Calculated properties

PBEsol run on Ga3AlSb4 in P3m1 finished: cell volume = 228.7 Å³, number of formula units Z = 1
r2SCAN+rVV10 run on Cd14SnTe16 in I-42m finished: unit cell volume (62 atoms) = 2158 Å³
SevenNet-l3i5 (machine-learned potential) run on Fe3CoNi8 in Pmmm finished: unit-cell volume (Z = 1) = 132.4 Å³
AM05 run on Se3S in Im-3m finished: cell volume = 163.1 Å³, number of formula units Z = 2
PET-OMat-S (machine-learned potential) run on InGaY4N6 in Cm finished: unit cell volume = 387.0 Å³, number of atoms in the cell = 24
r²SCAN run on Na3LiZnRuO6 in C2 finished: cell volume V = 252.2 Å³, number of atoms in the cell = 24
PBEsol run on LuHfTi2N4 in P2/m finished: volume of the unit cell (Z = 1) = 85.25 Å³
r²SCAN run on Ti3N2 in R-3c finished: unit cell volume (hexagonal axes) = 335.4 Å³, number of atoms in the cell = 30
HSE06 run on CsRbV2N4 in F-43m finished: unit cell volume = 558.8 Å³, number of formula units Z = 4, volume per atom = 17.46 Å³
r²SCAN run on HfGeSe4 in I41/a finished: cell volume = 546.1 Å³, number of atoms in the cell = 24
r²SCAN run on Ca2Ti3O8 in C2/m finished: volume of the conventional unit cell = 319.6 Å³, number of atoms in the cell = 26
r²SCAN run on CaLaPdZn in Amm2 finished: cell volume V = 205.8 Å³, number of formula units Z = 2, volume per atom = 25.73 Å³
HSE06 run on FeCo2NiN in P4/mmm finished: unit cell volume = 53.57 Å³, number of atoms in the cell = 5
r²SCAN run on Cs2FeF5 in P4/mmm finished: unit cell volume = 174.7 Å³, number of atoms in the cell = 8
AM05 run on half-Heusler NaMgP finished: volume of the unit cell (Z = 4) = 254.2 Å³, volume per atom = 21.19 Å³
LDA run on AlIn3N4 in Pm-3m finished: unit cell volume = 92.33 Å³, number of formula units Z = 1
HSE06 run on ordered SrCuSi0.5Ge0.5 in P-6m2 finished: unit cell volume = 140.5 Å³, number of atoms in the cell = 6, volume per atom = 23.42 Å³
rev-vdW-DF2 run on gallium monoxide in Pnnm finished: volume of the conventional unit cell (Z = 4) = 116.6 Å³
r2SCANh run on magnesium orthotellurate in R-3 finished: cell volume (hexagonal axes) = 655.2 Å³, number of atoms in the cell = 60, volume per atom = 10.92 Å³
r2SCAN+rVV10 run on Ga2GeTe in I-42d finished: unit cell volume (16 atoms) = 419.2 Å³
PBEsol run on Zn3SSe2 in Cmc21 finished: unit cell volume (Z = 4) = 511.3 Å³
r²SCAN run on Mg2InC in Cmmm finished: volume of the conventional unit cell (24 atoms) = 435.6 Å³
r²SCAN run on YTiN in P4/nmm finished: volume of the conventional unit cell = 96.90 Å³, number of atoms in the cell = 6
HSE06 run on Pd2AuTe6 in P-31m finished: conventional cell volume (Z = 1) = 223.4 Å³
PBEsol run on Ti4AlGeN2 in P-6m2 finished: unit cell volume = 101.3 Å³, number of formula units Z = 1
r²SCAN run on ordered Cu3In0.5Ga0.5 in Pmm2 finished: cell volume V = 104.0 Å³, number of atoms in the cell = 8
PBEsol run on ordered Mg0.5Cd0.25Hg0.25S0.5Se0.5 in Pmm2 finished: unit cell volume = 203.4 Å³, number of atoms in the cell = 8, volume per atom = 25.43 Å³
PET-OMat-S (machine-learned potential) run on Ga5AlN6 in P31m finished: volume of the unit cell = 138.7 Å³, number of formula units Z = 1, volume per atom = 11.56 Å³
LDA run on Ta3N2 in R-3c finished: unit cell volume (hexagonal axes) = 358.7 Å³, number of formula units Z = 6
r²SCAN run on Zr2SiSb3 in P21/m finished: volume of the unit cell = 269.6 Å³, number of formula units Z = 2
r²SCAN run on Sr3NbFe2O9 in P-3m1 (remark: doubtful) finished: cell volume = 181.6 Å³, number of atoms in the cell = 15, volume per atom = 12.11 Å³
r2SCAN+rVV10 run on half-Heusler LiInSi finished: volume of the unit cell (Z = 4) = 239.8 Å³